Computed values

| crystal | symmetry | theory | volume-normalised absorption cross-section of a small spherical particle in water over 400–700 nm [μm²/μm³] | volume-normalised absorption cross-section of a small spherical particle in water over 700–1350 nm [μm²/μm³] |
|---|---|---|---|---|
| tetragonal Hf3Ru2Ag | P4/mmm | DFT-r2SCAN | 15 | 5.2 |
| cubic ScHfRu2 | Fm-3m | DFT-r2SCAN | 12 | 7.9 |
| tetragonal Ti5Ir4Zn | P4/mmm | DFT-r2SCAN | 11 | 6.3 |
| tetragonal SrPuGe | P4/nmm | DFT-r2SCAN | 13 | 7.9 |
| trigonal TiMo2Se2S4 | P3m1 | r2SCAN+rVV10 | 5.7 | 2.2 |
| monoclinic TaNi2TeSe2 | P2_1/m | r2SCAN+rVV10 | 12 | 5.1 |
| orthorhombic Sc5TiIr6 | Immm | DFT-r2SCAN | 17 | 5.1 |
| tetragonal Ba2AuZn3Al4 | P-4m2 | DFT-r2SCAN | 18 | 6.6 |
| trigonal SrPdPt2Ga2 | P-3m1 | DFT-r2SCAN | 22 | 5.0 |
| SrCaAg4In2 | R-3m | DFT-r2SCAN | 37 | 4.6 |
| monoclinic Sr3Sc2ZrAs6 | C2/m | r2SCAN+rVV10 | 20 | 9.8 |
| orthorhombic CoNi2Cu | Pmmm | DFT-r2SCAN | 15 | 3.2 |
| hexagonal SrPtSb | P6_3/mmc | r2SCAN+rVV10 | 25 | 6.5 |
| MgZr2 | I4/mmm | DFT-r2SCAN | 13 | 4.5 |
| tetragonal MgRu2P2 | I4/mmm | DFT-r2SCAN | 14 | 8.3 |
| orthorhombic SrCa3Pt2 | Pmc2_1 | DFT-r2SCAN | 35 | 5.0 |